Crystal	Space group	Functional	High-frequency dielectric constant ε_∞ (r2SCAN)
Zn4GeO6	I-42d	r2SCAN	3.67
CuAu-I ordered InGaAs2	No. 115	r2SCAN	13.01
TiSnF6	P1	r2SCAN	2.94
rhombohedral RbYS2 (rubidium yttrium sulfide)	No. 166	r2SCAN	4.41
monoclinic Cs2SmReN4 (cesium samarium rhenium nitride)	No. 7	r2SCAN	4.93
orthorhombic Cs2MgTe2 (cesium magnesium telluride)	No. 36	r2SCAN	4.31
Al2WO6	P42/mnm	r2SCAN	4.49
triclinic Ag4Hg3Sn2Se9 (silver mercury tin selenide)	No. 1	r2SCAN	9.30
rhombohedral CsKAs (cesium potassium arsenide)	No. 166	r2SCAN	6.44
orthorhombic Cd4Te3Se	No. 25	r2SCAN	7.32